Simulation summary

Pd6ScO8 (Fm-3m)
functional: r2SCAN
ε2 at 3 eV excluding the intraband (Drude) term: 8.4
ε2 at 5 eV excluding the intraband (Drude) term: 5.2